AgCuZnSiTe2Se2 in P1 / HISS / hole conductivity effective mass (directional harmonic mean) 0.368 m0 / VRH shear modulus G 23.72 GPa / VRH Young's modulus 62.27 GPa / highest Gamma-point phonon wavenumber of the calculated cell 401.0 1/cm / mixing enthalpy with respect to I-4 AgCuZnSiSe4 and I-4 AgCuZnSiTe4 13.52 meV per atom / Poisson's ratio (Voigt–Reuss–Hill average) 0.313
Sr2LiO6I in R-3 / DFT (PBEsol) (remark: doubtful) / hole conductivity effective mass (directional harmonic mean) 1.923 m0
Al3AgAs2Te2 in P-4m2 / r²SCAN+D3(BJ) / hole conductivity effective mass (directional harmonic mean) 0.657 m0
In2Ag2S3Se in C2 / r2SCAN meta-GGA / hole conductivity effective mass (directional harmonic mean) 0.308 m0
SnSrO3 in Imma, +2.4% uniaxial strain parallel to [010] / GLLB-SC (remark: doubtful) / hole conductivity effective mass (directional harmonic mean) 1.991 m0
MgZn3Hg2Te6 in C2, -0.8% biaxial strain in the (001) plane / r2SCAN meta-GGA / hole conductivity effective mass (directional harmonic mean) 0.235 m0 / E_strained − E_unstrained 0.703 meV per atom / average in-plane stress (tensile positive) -0.414 GPa
Zr2HfSiO8 in Pmmn / GAM / hole conductivity effective mass (directional harmonic mean) 2.416 m0
Sc3Cu3SiSe8 in P-4 / DFT (PBEsol) (remark: doubtful) / hole conductivity effective mass (directional harmonic mean) 2.270 m0
InAlGaB2N5 in Cm / DFT (PBEsol) / hole conductivity effective mass (directional harmonic mean) 0.965 m0 / VRH shear modulus G 126.9 GPa / VRH Young's modulus 320.4 GPa / highest Gamma-point phonon wavenumber of the calculated cell 987.3 1/cm / Poisson's ratio (Voigt–Reuss–Hill average) 0.262 / longitudinal sound speed in the polycrystalline material 8.569 km/s
HgCd5S3Te2Se in Cm / r2SCAN meta-GGA / hole conductivity effective mass (directional harmonic mean) 0.268 m0 / mixing enthalpy with respect to Cm Cd5HgS3Te3 and Cm Cd5HgS3Se3 -4.777 meV per atom
Sn2Cl3Br in Cmcm / rVV10 / hole conductivity effective mass (directional harmonic mean) 1.506 m0
Rb3CsP2Br10 in Pmm2 / DFT (PBEsol) / hole conductivity effective mass (directional harmonic mean) 1.699 m0 / VRH shear modulus G 6.29 GPa / VRH Young's modulus 15.89 GPa / Poisson's ratio (Voigt–Reuss–Hill average) 0.262 / longitudinal sound speed in the polycrystalline material 2.300 km/s
ZrCa2O2Se2 in I4/mmm / mBEEF / hole conductivity effective mass (directional harmonic mean) 0.503 m0
Pb4SSe2Te in P4mm / DFT-LDA (remark: doubtful: the gap is so narrow that the bands may be inverted) / hole conductivity effective mass (directional harmonic mean) 0.189 m0
MoWAs2Br2 in P3m1, (0001) in-plane biaxial strain of +1% / r²SCAN+D3(BJ) / hole conductivity effective mass (directional harmonic mean) 7.768 m0
NaCa4Ta3O12 in Im-3m / r²SCAN+rVV10 (remark: doubtful) / hole conductivity effective mass (directional harmonic mean) 3.000 m0
In3GaSe3S in Pm / TM / hole conductivity effective mass (directional harmonic mean) 0.268 m0
C6H2B2Cl2S4 in P-1, under 2 GPa pressure / r²SCAN+D3(BJ) (remark: doubtful) / hole conductivity effective mass (directional harmonic mean) 2.028 m0
SnS in P21/m, +2% biaxial strain in (001), no Poisson relaxation / r²SCAN+rVV10 / hole conductivity effective mass (directional harmonic mean) 0.208 m0 / E_strained − E_unstrained 5.087 meV per atom / average in-plane stress (tensile positive) 1.639 GPa [lab value: unstrained SnS (orthorhombic, Pnma): hole mass = 0.95 m_e (density-of-states)]
Al3P2As in Cm / optPBE-vdW / hole conductivity effective mass (directional harmonic mean) 0.352 m0
tetragonal WO3 in P4/ncc / DFT-LDA (remark: doubtful: the cell's symmetry or starting geometry may have kept it from a lower structure) / hole conductivity effective mass (directional harmonic mean) 1.604 m0
B2CSe in I-42d, with the lattice vectors of B2CS / mBEEF / hole conductivity effective mass (directional harmonic mean) 0.331 m0
C6H12N3OP in R3m, under 8 GPa pressure / PBEsol+D3(BJ) / hole conductivity effective mass (directional harmonic mean) 1.796 m0
CsKSe in P4/nmm, on the lattice of CsTlSe / DFT (PBEsol) / hole conductivity effective mass (directional harmonic mean) 1.376 m0 / median optical transition energy 5.234 eV